With EAM (force field), we obtain for WPt5 in P-62m, no. 189 (ε = +3% along [1-100], all other strain components zero) an energy relative to the unstrained cell of 11.75 meV/atom and a uniaxial stress, positive in tension of 7.271 GPa. With SevenNet-l3i5 (machine-learned potential), we obtain for K3AlF6 in Fm-3m (-2% biaxial strain in the (001) plane) an energy relative to the unstrained cell of 4.186 meV/atom and a mean in-plane stress, positive in tension of -2.152 GPa. With PET-OMat-S+D3(BJ) (machine-learned potential), we obtain for stannite Cu2ZnSiTe4 (+1.2% (100) biaxial strain) an energy relative to the unstrained cell of 1.535 meV/atom and a mean in-plane stress, positive in tension of 0.792 GPa. Calculations on InGaAl2P4 in Amm2 (+0.5% biaxial strain in the (001) plane) with PET-OMAD-S (machine-learned potential) yield an energy relative to the unstrained cell of 0.352 meV/atom and a mean in-plane stress, positive in tension of 0.523 GPa. Calculations on CaTi2O4 in Cmcm, no. 63 (under +4.5% shear between [100] and [001]) with PET-OMat-S (machine-learned potential) yield an energy relative to the unstrained cell of 6.178 meV/atom and a shear stress of 3.853 GPa. Calculations on TaAu5 in C2/m, no. 12 (+3% (001) biaxial strain) with CHGNet 0.3.0 (machine-learned potential) yield an energy relative to the unstrained cell of 4.690 meV/atom and a mean in-plane stress, positive in tension of 0.839 GPa. With r2SCAN, we obtain for Cd4SSeTe2 in P-42m (+2.25% shear strain between [001] and [100]) an energy relative to the unstrained cell of 0.989 meV/atom and a shear stress of 0.455 GPa. Calculations on SrGeP2O8 in C2/m (-1.2% biaxial strain in the (001) plane) with SevenNet-l3i5 (machine-learned potential) yield an energy relative to the unstrained cell of 2.426 meV/atom and a mean in-plane stress, positive in tension of -2.577 GPa. Calculations on MgPt2Ni in Cmmm (+2.25% shear strain between [010] and [100]) with MACE-MPA-0 (machine-learned potential) yield an energy relative to the unstrained cell of 2.156 meV/atom and a shear stress of 2.130 GPa. Calculations on ScIn2AlN4 in Cmmm, no. 65 (ε = -3% along [001], all other strain components zero) with PET-MAD-S 1.6 (machine-learned potential) yield an energy relative to the unstrained cell of 13.32 meV/atom and a uniaxial stress, positive in tension of -13.19 GPa. Calculations on 3R-CuAlO2 (+1.5% equibiaxial strain in (10-10), other strain components zero) with r2SCAN yield an energy relative to the unstrained cell of 6.972 meV/atom and a mean in-plane stress, positive in tension of 7.642 GPa. With r2SCAN, we obtain for Ba4Hf3O10 in I4/mmm, no. 139 (-2% strain applied along the [001] axis) an energy relative to the unstrained cell of 4.896 meV/atom and a uniaxial stress, positive in tension of -4.999 GPa. Calculations on Li2Ba2ZrS5 in C2/m, no. 12 (-0.5% (001) biaxial strain) with PBEsol yield an energy relative to the unstrained cell of 0.364 meV/atom and a mean in-plane stress, positive in tension of -0.524 GPa. With PET-OMAD-S (machine-learned potential), we obtain for PtIn2 in Fm-3m (-1.2% biaxial strain in the (111) plane) an energy relative to the unstrained cell of 2.401 meV/atom and a mean in-plane stress, positive in tension of -1.465 GPa. With PBEsol, we obtain for In2Cu2Hf2Se5S in Pm, no. 6 (+3% strain applied along the [100] axis) an energy relative to the unstrained cell of 2.152 meV/atom and a uniaxial stress, positive in tension of 1.062 GPa. With PET-OMat-S+D3(BJ) (machine-learned potential), we obtain for Na5NpO6 in C2/m (+1.5% biaxial strain in the (100) plane) an energy relative to the unstrained cell of 2.189 meV/atom and a mean in-plane stress, positive in tension of 1.806 GPa.